Al4P3As (P-4m2) | MACE-MPA-0 (machine-learned potential) | lowest Γ-point phonon frequency excluding acoustic modes (imaginary reported as negative): 104.5 cm-1
cubic CrGe (chromium germanide) (P2_13, no. 198) | r2SCAN | lowest Γ-point phonon frequency excluding acoustic modes (imaginary reported as negative): 119.6 cm-1
rhombohedral ordered CdS0.2Se0.8 (R3m, no. 160) | LDA | lowest Γ-point phonon frequency excluding acoustic modes (imaginary reported as negative): 24.75 cm-1
monoclinic InSeI (C2/m, no. 12) | HSE06+D3 | lowest Γ-point phonon frequency excluding acoustic modes (imaginary reported as negative): 24.14 cm-1
tetragonal Ti3Au intermetallic (P4/mmm, no. 123), +2% biaxial strain in the (001) plane | HSE06 | lowest Γ-point phonon frequency excluding acoustic modes (imaginary reported as negative): 95.95 cm-1
Be3Cu5S6Se2 (P3m1) | HSE06 | lowest Γ-point phonon frequency excluding acoustic modes (imaginary reported as negative): 31.32 cm-1
tetragonal TiNbCoSi2 (titanium niobium cobalt silicide) (I-4m2, no. 119) | HSE06 | lowest Γ-point phonon frequency excluding acoustic modes (imaginary reported as negative): 96.08 cm-1
rhombohedral TaW6 intermetallic (R-3m, no. 166) | PBEsol | lowest Γ-point phonon frequency excluding acoustic modes (imaginary reported as negative): 139.2 cm-1 | phonon resistivity ρph perpendicular to c at room temperature: 4.576 μΩ cm | phonon resistivity ρph parallel to c at room temperature: 4.388 μΩ cm | electron-phonon coupling constant λ: 0.193 | average distance an electron travels between collisions at room temperature: 23.72 nm